| Formula | Space group | System | Functional | Result |
|---|---|---|---|---|
| Mg₂NF(001)/tetragonal GeO₂(100) interface | - | - | r2SCAN+rVV10 with HSE06 band edges | valence offset (film less substrate) 3.43 eV; conduction offset (film less substrate) 3.35 eV |
| La₄Ir₃Zn | Pmm2, orthorhombic | [100] axis strained by +4.5%, remaining dimensions unchanged | DFT (r2SCAN) | density of states within about 0.2 eV of the Fermi level 0.663 states/eV per atom; energy relative to the unstrained cell 15.88 meV/atom; uniaxial stress, positive in tension 4.477 GPa |